Calculated properties

When Ta3Pd7Au2 in I4/mmm is calculated with DFT-r2SCAN, the E above hull is 22 meV/atom, the crystal binding energy relative to isolated atoms is 5.34 eV per atom, the DOS at E_F is 0.42 per eV per atom, the Sommerfeld parameter γ from the bare DOS at E_F is 11.8 mJ/(mol K²), the mass density is 14.93 g cm⁻³ and the SOC-corrected formation energy is -0.404 eV per atom. When LaAu2Sn2 in P4/nmm is calculated with DFT-r2SCAN, the E above hull is 0.0 meV/atom, the crystal binding energy relative to isolated atoms is 4.12 eV per atom, the DOS at E_F is 0.40 per eV per atom, the Sommerfeld parameter γ from the bare DOS at E_F is 4.65 mJ/(mol K²), the mass density is 10.45 g cm⁻³ and the SOC-corrected formation energy is -0.679 eV per atom.